First-principles data

PBEsol with the coupling to phonons gives Na5C4S2 [Cmcm] a γ of 5.11 mJ/(mol K²).
PBEsol with the coupling to phonons predicts that TiP-type ZrP has a γ of 1.72 mJ/(mol K²).
PBEsol with the coupling to phonons gives Cd3Tb [P6_3/mmc] a γ of 6.74 mJ/(mol K²).